Computed values

With r2SCAN+rVV10, we obtain for U3NbC4 (space group Pm-3m) a computed band gap Eg of 0.00 eV.